DFT results

1. orthorhombic nickel germanide (NiGe) (#62), temperature: 1120, phases: both: r²SCAN ΔH_fus at 1120 K (AIMD) 41.8 kJ/mol, crystal-to-liquid volume change at 1120 K from ab initio molecular dynamics 5.6 %, density in the molten state at 1120 K (DFT-MD) 7.34 g/cm³, average atomic diffusion coefficient in the melt at 1120 K from ab initio molecular dynamics 1.2 10⁻⁵ cm²/s, N(E_F) (liquid, 1120 K, AIMD) 0.50 per eV and atom, volume of the crystal at 1120 K from ab initio molecular dynamics 14.07 Å3/atom